Simulation summary

crystal; symmetry; theory; result
BaAl2ZrO6; P4/mmm, tetragonal; rigid-ion Morse (force field); volume of the unit cell (10 atoms) 105.6 Å³
Ti2VCo3; P-3m1; DFT (r2SCAN); "volume of the unit cell 77.40 Å³; number of formula units Z 1"
Zr2GeTe; R3m, rhombohedral; r²SCAN+rVV10; volume of the unit cell (hexagonal axes, 12 atoms) 269.8 Å³
LaPd5Au2; P4/mmm, tetragonal; DFT (r2SCAN); "volume of the unit cell 139.4 Å³; number of formula units Z 1; volume per atom 17.42 Å³"
Cd3ZnS2Te2; R3m, rhombohedral; Stillinger-Weber (force field); "volume of the unit cell (hexagonal axes) 666.9 Å³; number of formula units Z 3"
VMo3; Fm-3m; DFT (LDA); "volume of the unit cell 230.7 Å³; number of atoms in the cell 16"
BaAu2H2; P-6m2; DFT (r2SCAN); volume of the unit cell (Z = 1) 97.45 Å³
MnS2; R-3m; rVV10; "volume of the unit cell (hexagonal axes) 168.2 Å³; number of formula units Z 3"
Zr2WPt; P4/mmm, tetragonal; DFT (r2SCAN); "volume of the unit cell 74.24 Å³; number of atoms in the cell 4"
YBiV2O8; I-4m2, tetragonal; DFT (r2SCAN); volume of the unit cell (24 atoms) 331.4 Å³
MgZnO2; Pmc2_1, orthorhombic; PET-MAD-S 1.6 (machine-learned potential); "volume of the unit cell 94.45 Å³; number of formula units Z 2"
SrBaTi2O6; P4/mmm, tetragonal; DFT-PBEsol; "volume of the unit cell 121.8 Å³; number of atoms in the cell 10; volume per atom 12.18 Å³"
Pd2Si; Fm-3m, cubic; HISS; "volume of the unit cell 181.5 Å³; number of atoms in the cell 12"
Ba2GdHg10Zn; Immm, orthorhombic; PBE+U; "volume of the unit cell 781.5 Å³; number of atoms in the cell 28"
ScZr3; P63/mmc; DFT (r2SCAN); "volume of the unit cell 188.5 Å³; number of formula units Z 2"
SmSI; R-3m, rhombohedral; r²SCAN+rVV10; "volume of the unit cell (hexagonal axes) 587.5 Å³; number of atoms in the cell 18"
VCr3; Fm-3m, cubic; DFT (r2SCAN); "volume of the unit cell (16 atoms) 205.1 Å³; volume per atom 12.82 Å³"
PdAg; P-6m2, hexagonal; DFT (LDA); "volume of the unit cell 30.04 Å³; number of formula units Z 1"
Zr3CN2; P-3m1, trigonal; rVV10; "volume of the unit cell (6 atoms) 76.16 Å³; volume per atom 12.69 Å³"
LiYNiSi; F-43m, cubic; r²SCAN50; "volume of the unit cell 234.7 Å³; number of atoms in the cell 16; volume per atom 14.67 Å³"
Ga3S7; Cc; r²SCAN+rVV10; "volume of the unit cell (Z = 16) 3733 Å³; volume per atom 23.33 Å³"
KGaGeSeS3; P1, triclinic; PET-OMAD-S+D3(BJ) (machine-learned potential); "volume of the unit cell 172.3 Å³; number of atoms in the cell 7"
Ru4CuPtAl6; C2/m, monoclinic; r²SCAN-L; volume of the unit cell (Z = 2) 322.1 Å³
Li2TaNbO6; R3, rhombohedral; SevenNet-0 (machine-learned potential); "volume of the unit cell (hexagonal axes) 329.7 Å³; number of atoms in the cell 30"